Task: estimate the r²SCAN+rVV10 result for fcc Au(110)/tetragonal AlInAs2(100) [zincblende (110)].
Answer: shortest nearest-neighbour distance across the interface 2.46 Å and potential step due to the interface dipole 0.413 eV

Task: estimate the r²SCAN+rVV10 result for TiSi2(001) (Fddd)/tetragonal MgSiAs2(110).
Answer: shortest nearest-neighbour distance across the interface 2.37 Å and potential step due to the interface dipole -0.689 eV

Q: What does r²SCAN+rVV10 give for I4/mmm In(101) on I41/a NbO2(100)?
A: The shortest nearest-neighbour distance across the interface is 2.33 Å and the potential step due to the interface dipole is 0.09 eV.

Task: estimate the r²SCAN+rVV10 result for cubic MgAl2O4(100)/cubic CoCr2O4(100).
Answer: shortest nearest-neighbour distance across the interface 1.90 Å

Task: estimate the r²SCAN+rVV10 result for tetragonal Nb4O5(100)/cubic AgSbF6(110).
Answer: shortest nearest-neighbour distance across the interface 2.00 Å and potential step due to the interface dipole -1.54 eV

Task: estimate the r²SCAN+rVV10 result for 1T'-MoTe2(001)/β-YSF(0001).
Answer: shortest nearest-neighbour distance across the interface 3.18 Å and potential step due to the interface dipole -0.505 eV

Q: What does r²SCAN+rVV10 give for Fm-3m LuS(100) on P21/c Ca3WO6(010)?
A: The shortest nearest-neighbour distance across the interface is 2.01 Å and the potential step due to the interface dipole is -0.60 eV.

Q: What does r²SCAN+rVV10 give for orthorhombic ZrSi(010)/orthorhombic Sr3P4(010)?
A: The shortest nearest-neighbour distance across the interface is 2.32 Å and the potential step due to the interface dipole is 1.62 eV.

Task: estimate the r²SCAN+rVV10 result for fcc Au(111)/orthorhombic BaPdS2(010), fit 3.
Answer: shortest nearest-neighbour distance across the interface 2.60 Å and potential step due to the interface dipole 2.05 eV

Task: estimate the r²SCAN+rVV10 result for Cmcm ZrSi(010) on I4/mmm SnF4(001).
Answer: shortest nearest-neighbour distance across the interface 2.20 Å and potential step due to the interface dipole -2.59 eV

Task: estimate the r²SCAN+rVV10 result for Td-WTe2(001)/rock-salt MgO(100).
Answer: shortest nearest-neighbour distance across the interface 3.16 Å and potential step due to the interface dipole 0.0899 eV

Task: estimate the r²SCAN+rVV10 result for B2 PrMg(110)/mullite-type Bi2Al4O9(010).
Answer: shortest nearest-neighbour distance across the interface 1.87 Å and potential step due to the interface dipole 1.06 eV

Q: What does r²SCAN+rVV10 give for rhombohedral PdCoO2(01-12)/hexagonal GaN(0001)A?
A: The shortest nearest-neighbour distance across the interface is 1.94 Å and the potential step due to the interface dipole is -0.454 eV.

Task: estimate the r²SCAN+rVV10 result for bcc Na(110)/tetragonal ZnGeP2(100).
Answer: shortest nearest-neighbour distance across the interface 2.76 Å and potential step due to the interface dipole -1.68 eV

Q: What does r²SCAN+rVV10 give for δ-Ni2Si(101)/cubic Dy2O3(110)?
A: The shortest nearest-neighbour distance across the interface is 1.67 Å and the potential step due to the interface dipole is 2.47 eV.

Task: estimate the r²SCAN+rVV10 result for Cmcm Zr3AlN(001) on Cmcm BaPdS2(010).
Answer: shortest nearest-neighbour distance across the interface 2.54 Å and potential step due to the interface dipole 0.598 eV